Compound & Functional & Remark & ε(0) \\
\hline
Si$_{38.1}$Mg$_{5.2}$O$_{7.4}$N$_{49.3}$ glass & r²SCAN & a learned potential made the glass & 8.402 \\
a-Al$_{0.54}$Hf$_{0.25}$La$_{0.21}$O$_x$ & r²SCAN & a learned potential made the glass & 14.487 \\
amorphous Zr50Ti36Bi14 oxide & r²SCAN & a learned potential made the glass & 26.1 \\
a-La$_{0.73}$Si$_{0.27}$O$_x$ & r²SCAN & a learned potential made the glass & 19.112 \\